Simulation summary

[RPBE] Si-I: unit-cell volume (8 atoms) = 167.4 Å³, volume per atom = 20.93 Å³
[DFT (r2SCAN)] Ni4GeSi in Pnma: unit-cell volume = 275.3 Å³, number of formula units Z = 4
[SevenNet-0 (machine-learned potential)] AlNi4Zn3 in No. 139: unit-cell volume (16 atoms) = 193.2 Å³
[PET-OMAD-S (machine-learned potential)] Al2AsP in No. 8: unit-cell volume = 345.9 Å³, number of formula units Z = 4, volume per atom = 21.62 Å³
[r²SCAN+rVV10] Ag2Te3Zr in No. 12: unit-cell volume = 666.7 Å³, number of atoms in the cell = 24
[r²SCAN+rVV10] BiMn3Na3P2 in No. 129: unit-cell volume (Z = 2) = 373.7 Å³, volume per atom = 20.76 Å³
[PET-MAD-S 1.6 (machine-learned potential)] Pb3S4Zn in No. 123: unit-cell volume = 198.1 Å³, number of formula units Z = 1
[rev-vdW-DF2] ordered CrS1.5Se0.5 in No. 156: unit-cell volume = 101.0 Å³, number of atoms in the cell = 6
[DFT-PBEsol] GeSn2Te3 in No. 164: unit-cell volume = 179.6 Å³, number of formula units Z = 1
[DFT (LDA)] δ′-Al3Li in No. 221: unit-cell volume (Z = 1) = 62.14 Å³
[rVV10] Mo4S3Te5 in No. 8: unit-cell volume = 571.3 Å³, number of formula units Z = 2
[DFT-PBEsol] CHf5N4 in No. 166: unit-cell volume (hexagonal axes, Z = 3) = 346.9 Å³, volume per atom = 11.56 Å³
[r²SCAN+SOC] V7Ag in Im-3m: unit-cell volume (Z = 2) = 218.5 Å³
[DFT (r2SCAN)] K4PbO3 in P21: unit-cell volume (Z = 2) = 343.8 Å³
[DFT (r2SCAN)] MoGe2 in P6222: unit-cell volume = 135.3 Å³, number of formula units Z = 3
[r²SCAN+rVV10] HfTe8TiWZr in No. 5: unit-cell volume = 679.6 Å³, number of atoms in the cell = 24